{"formula": "YLa₄N₄", "sg": "C2/m", "xc": "DFT (r2SCAN)", "mean atoms-in-molecules (AIM) charge on La [e]": 1.42, "mean atoms-in-molecules (AIM) charge on Y [e]": 1.91, "mean atoms-in-molecules (AIM) charge on N [e]": -1.85}
{"formula": "GeNb₄Te₄", "sg": "Pbam", "xc": "r²SCAN+rVV10", "mean atoms-in-molecules (AIM) charge on Ge [e]": -1.09, "mean atoms-in-molecules (AIM) charge on Nb [e]": 0.99, "mean atoms-in-molecules (AIM) charge on Te [e]": -0.72}
{"formula": "Ag₂NiB₂O₆", "sg": "C2/m", "xc": "r²SCAN+U", "mean atoms-in-molecules (AIM) charge on Ag [e]": 0.88, "mean atoms-in-molecules (AIM) charge on Ni [e]": 1.46, "mean atoms-in-molecules (AIM) charge on B [e]": 2.41, "mean atoms-in-molecules (AIM) charge on O [e]": -1.34}
{"formula": "Ba₃PbB₃O₉", "sg": "R3̄", "xc": "DFT (r2SCAN)", "mean atoms-in-molecules (AIM) charge on Ba [e]": 1.63, "mean atoms-in-molecules (AIM) charge on Pb [e]": 1.79, "mean atoms-in-molecules (AIM) charge on B [e]": 2.39, "mean atoms-in-molecules (AIM) charge on O [e]": -1.54}
{"formula": "InZnAu", "sg": "F4̄3m", "xc": "DFT (r2SCAN)", "mean atoms-in-molecules (AIM) charge on Au [e]": -1.09, "mean atoms-in-molecules (AIM) charge on Zn [e]": 0.42, "mean atoms-in-molecules (AIM) charge on In [e]": 0.67}
{"formula": "BiSn₂Ga", "sg": "R3m", "xc": "r²SCAN+rVV10", "mean atoms-in-molecules (AIM) charge on Ga [e]": -0.10, "mean atoms-in-molecules (AIM) charge on Sn [e]": 0.11, "mean atoms-in-molecules (AIM) charge on Bi [e]": -0.11}
{"formula": "AgRh₃La₂Ge₄", "sg": "P4̄m2", "xc": "DFT (r2SCAN)", "mean atoms-in-molecules (AIM) charge on La [e]": 1.59, "mean atoms-in-molecules (AIM) charge on Rh [e]": -0.85, "mean atoms-in-molecules (AIM) charge on Ag [e]": -0.30, "mean atoms-in-molecules (AIM) charge on Ge [e]": -0.08}
{"formula": "ordered Ta₀.₅Nb₀.₅VO₃", "sg": "R3", "xc": "r²SCAN+U", "mean atoms-in-molecules (AIM) charge on Ta [e]": 2.85, "mean atoms-in-molecules (AIM) charge on Nb [e]": 2.09, "mean atoms-in-molecules (AIM) charge on V [e]": 1.57, "mean atoms-in-molecules (AIM) charge on O [e]": -1.35}
{"formula": "Pd₄YAs₂", "sg": "P4₂/mnm", "xc": "DFT (r2SCAN)", "mean atoms-in-molecules (AIM) charge on Y [e]": 1.82, "mean atoms-in-molecules (AIM) charge on Pd [e]": -0.25, "mean atoms-in-molecules (AIM) charge on As [e]": -0.40}
{"formula": "Pt₃IrLa₂As₄", "sg": "P4̄m2", "xc": "DFT (r2SCAN)", "mean atoms-in-molecules (AIM) charge on La [e]": 1.66, "mean atoms-in-molecules (AIM) charge on Ir [e]": -0.67, "mean atoms-in-molecules (AIM) charge on Pt [e]": -0.78, "mean atoms-in-molecules (AIM) charge on As [e]": -0.07}
{"formula": "Ti12CoIn3", "sg": "P4/mmm", "xc": "DFT (r2SCAN)", "mean atoms-in-molecules (AIM) charge on Ti [e]": 0.58, "mean atoms-in-molecules (AIM) charge on Co [e]": -1.90, "mean atoms-in-molecules (AIM) charge on In [e]": -1.69}
{"formula": "Ca₇Sr₂Ba₃", "sg": "P2/m", "xc": "DFT (r2SCAN)", "mean atoms-in-molecules (AIM) charge on Ba [e]": 0.48, "mean atoms-in-molecules (AIM) charge on Sr [e]": 0.12}
{"formula": "Ba₆N₃Br₂Cl", "sg": "P3̄m1", "xc": "r²SCAN+rVV10", "mean atoms-in-molecules (AIM) charge on Ba [e]": 1.35, "mean atoms-in-molecules (AIM) charge on N [e]": -1.86, "mean atoms-in-molecules (AIM) charge on Br [e]": -0.82, "mean atoms-in-molecules (AIM) charge on Cl [e]": -0.85}
{"formula": "AlRu₂Y₂", "sg": "Immm", "xc": "DFT (r2SCAN)", "mean atoms-in-molecules (AIM) charge on Y [e]": 1.58, "mean atoms-in-molecules (AIM) charge on Ru [e]": -2.16, "mean atoms-in-molecules (AIM) charge on Al [e]": 1.15}
{"formula": "Mn₇SbP₁₂O₄₈", "sg": "P1", "xc": "r²SCAN+U", "mean atoms-in-molecules (AIM) charge on Mn [e]": 2.17, "mean atoms-in-molecules (AIM) charge on Sb [e]": 3.33, "mean atoms-in-molecules (AIM) charge on P [e]": 3.90, "mean atoms-in-molecules (AIM) charge on O [e]": -1.36}
{"formula": "Np₃Se₅", "sg": "Pnma", "xc": "DFT (r2SCAN)", "mean atoms-in-molecules (AIM) charge on Np [e]": 1.84, "mean atoms-in-molecules (AIM) charge on Se [e]": -1.10}